[r2SCAN] Y2AgAl (Fm-3m): DOS at the Fermi level = 0.58 per eV per atom
[r2SCAN+U+rVV10] NaAgFeBr₅ (C2/c): maximum integrated spin magnetization within an atomic sphere = 3.85 μ_B
[r2SCAN shifted to the HSE06 gap] KPaV₂O₈ (P3̄m1): absorption threshold for vertical transitions at α = 1 μm⁻¹ = 4.76 eV, computed optical absorption onset relative to E_g = 0.07 eV, absorption threshold for vertical transitions at α = 10 μm⁻¹ = 4.82 eV, direct contribution to the absorption coefficient at 589 nm = 0.00 per μm, ideal PCE at 0.5 μm absorber thickness (direct transitions only) = 0.0 %
[r2SCAN+rVV10] Rb₅KCl₆ (C2/m): ⟨V_Bader⟩(Rb) = 28.7 Å^3, ⟨V_Bader⟩(K) = 22.2 Å^3, ⟨V_Bader⟩(Cl) = 39.9 Å^3
[r2SCAN] Y₂CN₂O₂ (P3̄m1): lattice parameter a = 3.708 angstrom, lattice parameter c = 8.180 angstrom, crystallographic density D_x = 4.260 g/cm³, average nearest-neighbor distance = 1.797 angstrom
[r2SCAN] Mg₃Ir₂ZnSi₂ (P3m1): shear modulus μ = 77.0 GPa, Young's modulus E = 192 GPa, Poisson's ratio σ = 0.25, crystallographic density D_x = 7.49 g/cm³, bulk modulus B = 119 GPa, elastic anisotropy (universal index) = 0.31
[r2SCAN] MgB₁₂C₂ (Imma): b-axis hole effective mass = 0.67 m₀, c-axis hole mass m_h,c = 1.1 m₀, effective hole mass parallel to a = 1.5 m₀
[PET-OMat-S (machine-learned potential)] ScInTeSe (Pm), 1 + 1 superlattice: E_f = -0.82 eV/atom
[r2SCAN] CsK₄CuO₂Se (P4/mmm): lattice parameter a = 5.303 angstrom, lattice parameter c = 9.312 angstrom, crystallographic density D_x = 2.941 g/cm³, average nearest-neighbor distance = 2.508 angstrom, d_min(Cs–first shell) = 2.876 angstrom, maximum distance from Cs to its first-shell neighbors = 2.876 angstrom
[r2SCAN+rVV10] PbS(100) [Fm3̄m] on top of CdSnP₂(100) [I4̄2d]: work of separation = 0.32 J/m^2, shortest nearest-neighbor distance across the interface = 2.93 angstrom, dipole-induced potential shift at the interface = 0.13 eV
[Boltzmann equation in PET-MAD, on a structure that the potential relaxed and DFT didn't] CdSiSb₂ (I4̄2d), temperature: 300: coherence (tunnelling) conductivity normalised to total κ_L at 300 K (BTE, MLIP force constants) = 1.00 %, fractional four-phonon scattering rate Γ_4/Γ_tot of heat-carrying phonons at 300 K from the Boltzmann transport equation (BTE) using an ML interatomic potential = 16.0 %, phonon mean free path at 50% cumulative lattice thermal conductivity at 300 K (BTE, machine-learning potential) = 211.8 nm, MLIP lattice thermal conductivity in the a direction at 300 K from the phonon BTE = 8.07 W/m·K, MLIP-based phonon thermal conductivity in the b direction at 300 K from Boltzmann transport theory = 8.07 W/m·K, c-axis κ_lat at 300 K from Boltzmann transport with a machine-learned force field = 7.48 W/m·K
[r2SCAN] HfNiIrZn (I4̄m2): DOS at the Fermi level = 0.29 per eV per atom
[r2SCAN+rVV10] WC(101̄0) [P6̄m2] on top of SrNbO₃(010) [Pnma]: work of separation = 3.23 J/m^2, shortest nearest-neighbor distance across the interface = 2.29 angstrom, work function of the film minus that of the substrate = 3.54 eV
[r2SCAN+U+rVV10] MnH₂Cl₂ (C2/m): magnetic ordering temperature in the mean-field approximation = 11 K, Weiss temperature = 11 K
[PBEsol] ScRh₂Ni (P4/mmm) (remark: without LO-TO splitting): highest phonon wavenumber at q = 0 (without LO–TO splitting) = 267 1/cm
[r2SCAN] CoPdNi₄ (C2/m), +3% uniaxial strain along [100]: average DOS within approximately ±0.2 eV of the Fermi level = 0.970 states/eV per atom, spin polarization P close to the Fermi level = -71.24 %, highest spin magnetic moment among all atomic sites = 2.067 μ_B, E(ε) − E(0) = 4.938 meV atom⁻¹, uniaxial tensile stress (negative in compression) = 4.730 GPa
[r2SCAN+rVV10] C4H6B12Cs2I12N2 (C2/m): E_f = -0.35 eV/atom
[BEEF-vdW] silica (P2₁2₁2₁), +2% biaxial strain in the (010) plane: m_e* = 0.56 m₀; vs experiment: SiO2 (amorphous): electron mass 0.5 m_e (film, tunnelling effective mass, thermally grown thin oxide, Fowler-Nordheim tunnelling)
[r2SCAN+D3(BJ)] Hf3PtSe8 (C2/m): hole effective mass m_h* harmonically averaged over directions = 0.371 m₀
[r2SCAN] MgZn2-type CsNa₂: main component V_zz of the EFG tensor at Cs = -0.89 ×10²¹ V/m², EFG asymmetry (Cs) = 0.00, absolute value of eQV_zz/h at the cesium nucleus = 0.074 MHz, highest-frequency Cs NQR line = 0.016 MHz
[r2SCAN] CaSc2Se4 (Cmcm): ⟨V_Bader⟩(Ca) = 14.1 Å^3, ⟨V_Bader⟩(Sc) = 10.8 Å^3, ⟨V_Bader⟩(Se) = 32.7 Å^3
[r2SCAN+rVV10] ordered AlSb₀.₂₅As₀.₇₅ (P4̄3m): bulk-to-shear modulus ratio = 1.75, longitudinal speed of sound = 5.68 km/s, transverse elastic wave velocity v_t = 3.23 km/s, mean sound speed = 3.60 km/s, Debye temperature = 370 K, minimum lattice thermal conductivity κ_min = 0.81 W/m·K
[r2SCAN] scheelite-type europium orthovanadate, at 600 K: force from third-order IFCs as % of that from second-order IFCs at classical thermal displacements = 21, 100 × τ_4ph⁻¹/τ_total⁻¹ for heat-carrying modes = 7, off-diagonal contribution to lattice thermal conductivity in percent = 14
[r2SCAN] MnFeAl₂ (Cmmm): unscreened free-carrier plasma energy ħω_p = 3.12 eV, minimum unscreened ħω_p over polarizations = 2.86 eV, lowest plasmon energy = 17.55 eV, solar absorptance α_s (opaque) = 45 %, visible transmittance T_vis at a film thickness of 10 nm = 21 %, hyperbolic bandwidth = 0.00 eV